At the r2SCAN meta-GGA level, orthorhombic Al₄₀O₉₆SbSc₂₃ in #21 shows a unit cell volume (Z = 2) of 3197 Å³.
At the DFT (PBEsol) level, tetragonal Ag₂Al in #129 shows a unit cell volume (6 atoms) of 98.41 Å³.
At the DFT (PBEsol) level, monoclinic CdHg₄S₅ in #8 shows a unit cell volume (20 atoms) of 504.5 Å³ and a volume per atom of 25.22 Å³.
At the SevenNet-l3i5 (machine-learned potential) level, monoclinic Ag₂Sc₃Si₄ in #12 shows a unit cell volume of 319.6 Å³ and a number of formula units Z of 2.
According to r2SCAN meta-GGA, orthorhombic GeLa₂Pt₇Rh in #38 has a unit cell volume (Z = 2) of 416.0 Å³.
At the rVV10 level, monoclinic C₂N₂O₆S₂ in #15 shows a unit cell volume of 621.3 Å³ and a number of atoms in the cell of 48.
According to EAM (force field), tetragonal Fe₄Pd in #139 has a unit cell volume of 121.8 Å³ and a number of formula units Z of 2.
According to r2SCAN+rVV10, hexagonal Ac₂PSb in #194 has a unit cell volume of 281.9 Å³ and a number of atoms in the cell of 8.
At the DFT (PBEsol) level, orthorhombic CdMg₂Te₄Zn in #25 shows a unit cell volume of 256.9 Å³ and a number of formula units Z of 1.
At the r2SCAN+rVV10 level, Mg2P2Se6 in P-31m shows a unit cell volume (Z = 1) of 240.7 Å³.
According to DFT (PBEsol), Pt2Mo-type MoNi2 in Immm has a unit cell volume (6 atoms) of 71.33 Å³.
At the HSE06 hybrid DFT level, orthorhombic O₅Ti₂V in #63 shows a unit cell volume (32 atoms) of 365.4 Å³.
At the r2SCAN meta-GGA level, Ga4AsPSb2 in Pm shows a unit cell volume of 199.5 Å³ and a number of formula units Z of 1.
At the DFT (PBEsol) level, monoclinic MoO₈V₃ in #12 shows a unit cell volume of 239.1 Å³, a number of formula units Z of 2 and a volume per atom of 9.964 Å³.
At the vdW-DF3-opt2 level, orthorhombic Ag₂CdHfS₂Te₂ in #42 shows a unit cell volume (Z = 4) of 908.8 Å³.
According to MACE-MPA-0 (machine-learned potential), Ti2Ga in P63/mmc has a unit cell volume (Z = 2) of 97.51 Å³.
According to PBE+U, cubic CrF₆KRb₂ in #225 has a unit cell volume (Z = 4) of 730.0 Å³.
At the r2SCAN+rVV10 level, monoclinic In₂S₃Ti in #11 shows a unit cell volume of 260.6 Å³ and a number of formula units Z of 2.
At the OFR2 level, cubic PtTa in #221 shows a unit cell volume of 33.22 Å³, a number of atoms in the cell of 2 and a volume per atom of 16.61 Å³.
At the r2SCAN+rVV10 level, K2PbGeBr6 in R3 shows a unit cell volume (hexagonal axes) of 1036 Å³, a number of formula units Z of 3 and a volume per atom of 34.52 Å³.
According to r2SCAN meta-GGA, trigonal Cd₃HgS₃Se in #156 has a unit cell volume (8 atoms) of 211.1 Å³.
At the SevenNet-l3i5 (machine-learned potential) level, BaCa2MgSi2O8 in P-3 shows a unit cell volume (14 atoms) of 179.5 Å³.
According to DFT (PBEsol), BaTa2Se6 in C2/m has a unit cell volume of 537.2 Å³ and a number of formula units Z of 2.
According to r2SCAN+rVV10, hexagonal ClMgSbSr in #186 has a unit cell volume (8 atoms) of 247.6 Å³.
According to DFT (PBE), tetragonal Mn₂Ni₃Re in #123 has a unit cell volume of 72.90 Å³, a number of atoms in the cell of 6 and a volume per atom of 12.15 Å³.
According to OFR2, Au in Fm-3m has a unit cell volume of 68.76 Å³, a number of atoms in the cell of 4 and a volume per atom of 17.19 Å³.
According to r2SCAN+U, Ba2CoWO6 in Fm-3m has a unit cell volume of 536.4 Å³ and a number of formula units Z of 4.
At the DFT-LDA level, monoclinic Cu₃Sn₄ in #12 shows a unit cell volume (14 atoms) of 264.7 Å³ and a volume per atom of 18.91 Å³.
According to PBE+D3(BJ), tetragonal BiSe₃ in #123 has a unit cell volume of 101.6 Å³ and a number of formula units Z of 1.
According to DFT (PBE), hexagonal AsNi₆P₃Sc in #187 has a unit cell volume of 138.3 Å³ and a number of atoms in the cell of 11.
At the SevenNet-l3i5+D3(BJ) (machine-learned potential) level, zinc-blende cadmium(II) oxide shows a unit cell volume of 134.2 Å³ and a number of formula units Z of 4.
At the r2SCAN meta-GGA level, cubic Co₄PSi₇ in #215 shows a unit cell volume (Z = 1) of 149.0 Å³.